Calculated properties

Sc3SnO (Pm-3m, no. 221) | DFT (PBEsol) | cell volume per atom: 17.0 Å³ per atom
ordered Ga0.5Al0.5P (R3m, no. 160) | r2SCAN meta-GGA (remark: signs depend on the cell's orientation) | d33 coefficient for second-harmonic generation: 28.0 pm/V | d22 coefficient for second-harmonic generation: -24.1 pm/V | d31 coefficient for second-harmonic generation: -16.7 pm/V
Rb8Rh3O8 (C2/m, no. 12) | r²SCAN+rVV10 | Rh 4d projected DOS at the Fermi level (states/eV per Rh atom): 1.94 | O 2p projected DOS at the Fermi level (states/eV per O atom): 0.65
TiS3 (P21/m, no. 11) | r²SCAN+SOC (remark: The undoped crystal's own electrons and holes change the coefficient by 10 μV/K or more up to 10¹⁹ per cm³ at 600 K and up to 10¹⁹ at 900 K, and the second set's often at heavier doping and lower temperature too. Those values hang on the gap, and on giving electrons and holes the same relaxation time. r2SCAN usually makes a gap too narrow. HSE06 gives these bands a gap of 1.08 eV) | undoped conductivity σ divided by scattering time τ at 300 K: 0.00020 ×10¹⁸ per Ω m s | undoped conductivity σ divided by scattering time τ at 600 K: 0.060 ×10¹⁸ per Ω m s | undoped conductivity σ divided by scattering time τ at 900 K: 0.50 ×10¹⁸ per Ω m s
CuNCO (Cm), +2.4% uniaxial strain along [010] | r2SCAN meta-GGA | unit-cell parameter a: 6.637 angstrom | cell parameter along the b axis: 11.73 angstrom | unit-cell parameter c: 5.505 angstrom | D_calc: 3.274 g/cc | average nearest-neighbour interatomic distance: 1.369 angstrom | shortest O–neighbor distance in the first coordination shell: 1.177 angstrom
La2O2Te (I4/mmm, no. 139), Va_O center | r²SCAN with HSE06 band edges (remark: further charges may be stable) | zero-phonon line energy E_ZPL for capture of an electron by the defect with charge +2: 1.84 eV | relaxation energy for electron capture in charge state +2: 0.62 eV | average phonon energy for electron capture in charge state +2: 33 meV | HR factor S, lower limit (e⁻ capture, charge state +2): 18.7 | classical activation energy for non-radiative electron capture by a centre of charge +2: 0.60 eV | vertical emission energy for radiative electron capture by the +2 state: 1.22 eV
Rb3SrZn2F9 (P-3m1, no. 164) | r2SCAN meta-GGA | zz component of the Sr electric-field-gradient tensor in its principal axis system: -3.93 ×10²¹ V/m² | electric field gradient asymmetry η at the strontium nucleus: 0.00 | Sr quadrupolar coupling magnitude: 28.9 MHz | highest nuclear quadrupole resonance frequency of strontium: 4.82 MHz | zz component of the Zn electric-field-gradient tensor in its principal axis system: 0.38 ×10²¹ V/m² | electric field gradient asymmetry η at the zinc nucleus: 0.00
Sc4PbC2Bi (P-6m2, no. 187) | r2SCAN meta-GGA | optical absorption per unit volume of a small spherical particle in water between 400 and 700 nm: 17 μm²/μm³ | optical absorption per unit volume of a small spherical particle in water between 700 and 1350 nm: 5.4 μm²/μm³
V (Im-3m, no. 229), (10-11) surface plane, 10.2 Å film | r2SCAN meta-GGA | workfunction: 4.88 eV; vs measured: V (Im-3m): work function = 4.3 eV (bulk)
merenskyite (PdTe2), dilute solid solution of manganese | r²SCAN+rVV10 (remark: it replaces Pd; with a chemical potential of -1.05 eV for the replaced atom) | solution energy relative to the elemental solute: -0.98 eV
SrMnSn (P4/nmm) | r2SCAN meta-GGA | spacing between the uppermost valence band and the next one of like spin: 0.00 eV
NaPO3 (P-1, no. 2), Mg_Na center, site 2i at 0.26 0.48 0.01, in the growth that favours it most | r²SCAN with HSE06 band edges (remark: further charges may be stable) | formation energy ΔEf with the Fermi level at the center of the bandgap: 0.58 eV
Ag2AuGeS4 (I-42m) | r2SCAN meta-GGA | DOS(EF) (with SOC): 0.82 per eV per atom
CaCuSeF (P4/nmm) | r2SCAN meta-GGA | average on-site force constant of Ca: 95 N/m | average on-site force constant of Cu: 39 N/m | average on-site force constant of Se: 106 N/m | average on-site force constant of F: 87 N/m
ordered In0.75Al0.25As0.25Sb0.75 (P3m1, no. 156) | DFT (PBEsol) (remark: without LO-TO splitting) | highest phonon wavenumber at q = 0 (without LO–TO splitting): 307 cm^-1
In0.125Al0.3125Ga0.5625N/Al0.8125In0.1875N heterojunction, pseudomorphic on GaN(10−10) | HSE06+SOC | conduction-band offset (Al0.8125In0.1875N minus In0.125Al0.3125Ga0.5625N): 0.216 eV | theoretical bandgap of In0.125Al0.3125Ga0.5625N: 3.237 eV | theoretical bandgap of Al0.8125In0.1875N: 3.589 eV
KMg4PAs2 (P4/mmm, no. 123), at 2 GPa | GLLB-SC | electron effective mass m*: 0.37 m0
tetragonal CoSn2(101)/monoclinic CuAl(11-2) | r²SCAN+rVV10 | work of interfacial separation: 2.05 J/m² | shortest nearest-neighbour distance across the interface: 2.51 angstrom | ΔΦ (CoSn2 relative to CuAl): 0.0720 eV
skutterudite Co2Ge3S3, Cl_S center, site 18f at 0.05 0.45 0.1, in the growth that favours it most | r²SCAN with HSE06 band edges (remark: further charges may be stable) | formation energy ΔEf with the Fermi level at the center of the bandgap: 1.39 eV
Pd7Ge3Si (P-6m2) | r2SCAN meta-GGA | cell volume per atom: 15.4 Å³ per atom
CeRu4P12 (Im-3) | r2SCAN meta-GGA | spacing between the uppermost valence band and the next one of like spin: 0.00 eV
Sc2IrAuC (P4/mmm) | r2SCAN meta-GGA | imaginary part of the dielectric constant due to interband transitions at 0.5 eV: 51 | imaginary part of the dielectric constant due to interband transitions at 0.75 eV: 46 | imaginary part of the dielectric constant due to interband transitions at 1 eV: 27 | imaginary part of the dielectric constant due to interband transitions at 1.25 eV: 22 | imaginary part of the dielectric constant due to interband transitions at 1.5 eV: 17 | imaginary part of the dielectric constant due to interband transitions at 2 eV: 14
BaSrPtAg (Amm2) | r2SCAN meta-GGA | imaginary part of the dielectric constant due to interband transitions at 0.5 eV: 21 | imaginary part of the dielectric constant due to interband transitions at 0.75 eV: 15 | imaginary part of the dielectric constant due to interband transitions at 1 eV: 6.4 | imaginary part of the dielectric constant due to interband transitions at 1.25 eV: 9.6 | imaginary part of the dielectric constant due to interband transitions at 1.5 eV: 17 | imaginary part of the dielectric constant due to interband transitions at 2 eV: 9.3
B2 MnNi (Pm-3m, no. 221), dilute solid solution of lanthanum | r2SCAN meta-GGA (remark: it replaces Mn) | solution energy at the solubility limit: 2.63 eV | volume change of the host lattice: 17.2 Å³ per solute atom